## monoclinic InGaAs2 in Cm
PET-MAD-S 1.6 (machine-learned potential) results
volume of the unit cell: 205.2 Å³
number of formula units Z: 2
volume per atom: 25.66 Å³

## rhombohedral SbN9 in R-3
rVV10 results
volume of the unit cell (hexagonal axes): 861.8 Å³
number of formula units Z: 6

## tetragonal Y2MgRh4P3 in P-4m2
r²SCAN results
volume of the unit cell: 163.6 Å³
number of formula units Z: 1

## trigonal WMoSe2S2 in P3m1
MACE-MPA-0+D3(BJ) (machine-learned potential) results
volume of the unit cell: 114.8 Å³
number of atoms in the cell: 6

## cubic GaP
PBE+D3 results
volume of the unit cell: 166.4 Å³
number of formula units Z: 4

## AuPbSb in F-43m
LDA results
volume of the unit cell: 310.7 Å³
number of atoms in the cell: 12
volume per atom: 25.89 Å³

## bcc Ta
r2SCAN+SOC results
volume of the unit cell (2 atoms): 36.09 Å³

## rhombohedral Ba4TiO6 in R-3c
r²SCAN results
volume of the unit cell (hexagonal axes, Z = 6): 1153 Å³

## hexagonal Ti4SnC2Se in P-6m2
r²SCAN results
volume of the unit cell (Z = 1): 113.5 Å³
volume per atom: 14.18 Å³

## zircon-type LuVO4 in I41/amd
r²SCAN results
volume of the unit cell (Z = 4): 305.9 Å³
volume per atom: 12.75 Å³

## trigonal GeBi2Sb2Te7 in P3m1
rev-vdW-DF2 results
volume of the unit cell (12 atoms): 390.0 Å³

## monoclinic Mg2Pd3Zn4 in C2/m
MACE-MPA-0 (machine-learned potential) results
volume of the unit cell (18 atoms): 277.2 Å³